Simulation summary

At the DFT-r2SCAN level, SrCo7Pd24 [Pm-3m] shows a volume of the conventional unit cell of 473.0 Å³, a number of formula units Z of 1 and a volume per atom of 14.78 Å³.
At the DFT-r2SCAN level, CdAg₂GeTe₄ [I4̄, #82] shows a unit cell volume (Z = 2) of 516.8 Å³ and a volume per atom of 32.30 Å³.
At the PW91 level, K4Pb2P2BrCl [Immm] (remark: doubtful: the k-mesh, or the interpolation on it, may be too coarse) shows a unit cell volume of 712.2 Å³, a number of formula units Z of 2 and a volume per atom of 35.61 Å³.
According to PET-OMat-S (machine-learned potential), PtNa₂C₂ [P3̄m1, #164] has a volume of the conventional unit cell of 93.42 Å³ and a number of atoms in the cell of 5.
At the DFT-r2SCAN level, GaAgPdBa [R3m, #160] shows a unit cell volume (hexagonal axes, Z = 3) of 301.1 Å³.
At the DFT-PBEsol level, AlGa₅P₂As₄ [Cm, #8] shows a volume of the conventional unit cell of 524.1 Å³, a number of atoms in the cell of 24 and a volume per atom of 21.84 Å³.
At the vdW-DF3-opt1 level, 1T-HfSe2 [P-3m1] shows a unit cell volume of 73.51 Å³ and a number of atoms in the cell of 3.
According to r2SCAN+rVV10, Ni₈Ta₅ [R3̄m, #166] has a volume of the unit cell (hexagonal axes, 39 atoms) of 513.5 Å³ and a volume per atom of 13.17 Å³.
At the HISS level, Al₄N₃P [Pm, #6] shows a unit-cell volume (Z = 1) of 98.29 Å³.
According to PET-OMat-S (machine-learned potential), Y3InS [Cmcm] has a conventional cell volume of 530.4 Å³ and a number of formula units Z of 4.
According to DFT-r2SCAN, Ni₄Zr₃As₂Sb₂ [I4̄2m, #121] has a cell volume of 412.9 Å³ and a number of formula units Z of 2.
According to PET-MAD-S 1.6+D3(BJ) (machine-learned potential), In₃P₂As [Cm, #8] has a unit cell volume (24 atoms) of 629.3 Å³.
At the r2SCAN+rVV10 level, LaHCl [R3̄m, #166] shows a unit-cell volume (hexagonal axes) of 400.1 Å³ and a number of formula units Z of 6.
According to DFT-HSE06, Cu₂LaCaSi₄ [Amm2, #38] has a volume of the unit cell of 292.0 Å³ and a number of atoms in the cell of 16.
According to DFT-r2SCAN, Mg₂Pb₁₀Te₅Se₆S [I4mm, #107] has a cell volume V of 1462 Å³, a number of atoms in the cell of 48 and a volume per atom of 30.46 Å³.
According to r2SCAN+rVV10, Pd₁₅MnSe₃₁I [P1, #1] has a cell volume V (48 atoms) of 1054 Å³.
At the HSEsol level, NiAs-type MgTe shows a unit cell volume (4 atoms) of 102.4 Å³ and a volume per atom of 25.60 Å³.
At the GFN1-xTB (tight binding) level, V₂Ti₄ZrN₇ [R3m, #160] shows a unit cell volume (hexagonal axes) of 370.4 Å³ and a number of formula units Z of 3.
At the r2SCAN+rVV10 level, LuCsSe₂ [R3̄m, #166] shows a conventional cell volume (hexagonal axes, Z = 3) of 367.1 Å³ and a volume per atom of 30.59 Å³.
According to DFT-r2SCAN, Sn₂Au₃ [Fdd2, #43] has a volume of the conventional unit cell of 846.5 Å³ and a number of formula units Z of 8.
According to DFT-PBEsol, Al₂InN₃ [Cc, #9] has a volume of the unit cell of 286.0 Å³ and a number of formula units Z of 4.
At the DFT (LDA) level, GaIrLaN [P4/nmm, #129] shows a cell volume of 133.9 Å³ and a number of formula units Z of 2.
At the HSE06+D3 level, SiSe2 [P-3m1] shows a cell volume V (3 atoms) of 64.72 Å³.
According to DFT-PBEsol, Ca2TiPbO6 [P4/mmm] has a volume of the unit cell (10 atoms) of 131.0 Å³.
According to DFT-PBEsol, TlAgNa₂Br₅Cl [P1, #1] has a unit-cell volume (Z = 1) of 281.9 Å³.
At the PET-OMat-S (machine-learned potential) level, HfSiC₂ [P6₃mc, #186] shows a volume of the conventional unit cell (Z = 2) of 106.8 Å³ and a volume per atom of 13.36 Å³.
According to DFT-r2SCAN, TlNa₃K₂O₄ [Pnnm, #58] has a cell volume of 676.0 Å³ and a number of formula units Z of 4.
According to B3LYP, Magnéli phase V₄O₇ has a unit-cell volume (22 atoms) of 227.0 Å³.
At the PET-OMat-S (machine-learned potential) level, TaLuC₂ [R3̄m, #166] shows a unit cell volume (hexagonal axes) of 151.3 Å³, a number of formula units Z of 3 and a volume per atom of 12.61 Å³.
According to PET-MAD-S 1.6 (machine-learned potential), low quartz (SiO₂) has a volume of the unit cell (9 atoms) of 113.8 Å³.
According to DFT-PBEsol, LiO₈ [Cm, #8] has a unit-cell volume of 186.2 Å³ and a number of formula units Z of 2.
At the DFT-PBEsol level, TaRuBa₂O₆ [Fm3̄m, #225] shows a unit-cell volume of 520.9 Å³, a number of atoms in the cell of 40 and a volume per atom of 13.02 Å³.